Calculated properties

r2SCAN+rVV10 predicts that Ce3Au3Bi4 (I-43d) (at 300 K) has an isotopically pure lattice thermal conductivity of 1.4 W/(m K), an isochoric heat capacity of 1.51 MJ/(m³ K), a heat capacity weighted anharmonic linewidth percent of frequency of 1.7 and a cubic forces at classical thermal displacements percent of harmonic of 20.
r²SCAN gives NaBaBO3 (C2/m) (T/K = 300) an isotopically pure lattice thermal conductivity of 1.8 W/(m K) and an isochoric heat capacity of 2.24 MJ/(m³ K).